Calculated properties

Formula  Symmetry  Method  T_vis of a 10 nm film [%]  Bandwidth of hyperbolic dispersion [eV]  Average interband ε₂ between 800 and 2500 nm
HfTi3N4  Cmmm  r²SCAN  70  0.00  8.9
Ba5Pt2In  Immm  r²SCAN  56  0.00  26
Ca4LaS5  I4/mmm  r²SCAN  90  0.51  3.0
CuNiS2  Pmn2_1  r²SCAN  36  0.08  29
Mg2Pd3Sn2  R3m  r²SCAN  60  0.00  28